Simulation summary

PBEsol on HSE06 bands with spin–orbit coupling run on ScAlN2 (P4/mmm), at 2 GPa (remark: doubtful: the result may have an error that comes from the set-up or the analysis) finished: electron mobility at 300 K (mean over directions) = 486.2 cm²/(V s), electron mobility at 300 K (in the basal plane) = 695.6 cm²/(V s), electron mobility at 300 K (along c) = 67.36 cm²/(V s)
linear response in r2SCAN run on Cu2GeSb (P-6m2) finished: electron-phonon coupling λ = 0.59
SevenNet-l3i5 (machine-learned potential) run on PdPt3Ag2Ga2 (I4mm, #107) finished: shear modulus (Hill average) = 32.40 GPa, Young's modulus (Hill average) = 91.06 GPa, highest zone-centre vibration of the computed cell = 225.7 cm⁻¹, energy of mixing from Pt2AgGa and Pd2AgGa in the P4/mmm structure = 0.386 meV/atom, Poisson's ratio (Hill average) = 0.405, longitudinal speed of sound in a polycrystal = 3.850 km/s
DFT-r2SCAN run on Hf6GaSb2 (P-62m, #189) (remark: metallic, and in good metals electrons carry most of the heat) finished: bulk over shear modulus = 1.92, longitudinal sound speed = 4.23 km/s, transverse sound speed = 2.34 km/s, mean sound speed = 2.61 km/s, Debye temperature = 282 K, minimum lattice thermal conductivity = 0.65 W/(m K)
PBEsol+SOC run on GdTe2 (P4/nmm), +2% uniaxial strain along [001] finished: net magnetic moment = 2.28 μB/atom
DFT-r2SCAN run on Zn3Ga2Cr12S24 (I-4m2), at 300 K finished: cubic forces at classical thermal displacements percent of harmonic = 16, four phonon percent of heat carrying phonons scattering = 3, tunnelling percent of conductivity = 2
DFT-r2SCAN run on PtSbSe (Pmn21) (remark: metallic, and in good metals electrons carry most of the heat) finished: electronic thermal conductivity by Wiedemann Franz at 300 K = 21 W/(m K), bulk over shear modulus = 3.40, longitudinal sound speed = 3.92 km/s, transverse sound speed = 1.80 km/s, mean sound speed = 2.03 km/s, Debye temperature = 214 K, minimum lattice thermal conductivity = 0.52 W/(m K)
vdW-DF2 run on La2Mn2O5 (Pbam, #55) finished: net magnetic moment = 0.80 μB/atom